Calculated properties

Formula; Symmetry; Functional; Result
rock salt scandium(III) nitride; Fm-3m; DFT (PBE); cell volume (8 atoms) 92.03 Å³
BiRuF6; R-3; DFT (PBEsol); cell volume (hexagonal axes, Z = 3) 361.9 Å³
Ag2Zn2ThSiO4(AsO4)2; C2/c; r2SCAN meta-GGA; "cell volume 1019 Å³; number of formula units Z 4"
CsLi2Cl2I; P21/m; DFT (PBEsol); "cell volume 366.7 Å³; number of formula units Z 2; volume per atom 30.56 Å³"
CaYRu2O6; Imm2; r2SCAN meta-GGA; "cell volume (Z = 2) 231.4 Å³; volume per atom 11.57 Å³"
caesium silver indium chloride double perovskite; -; MS2; "cell volume 1163 Å³; number of formula units Z 4"
MnNiP; Pnma; r2SCAN meta-GGA; cell volume (12 atoms) 142.9 Å³
LaPd5Sb; R-3; r2SCAN meta-GGA; "cell volume (hexagonal axes, 42 atoms) 782.0 Å³; volume per atom 18.62 Å³"